Computed values

AlN, sulfur dopant on a nitrogen site neighboring an aluminum vacancy
functional: DFT (r2SCAN)
remark: S_N–v_Al can rearrange into a lower defect
(1+/0) thermodynamic transition level above the valence band edge: 1.07 eV
acceptor ionization energy (0/1-): 1.50 eV
(1-/2-) thermodynamic transition level above the valence band edge: 1.97 eV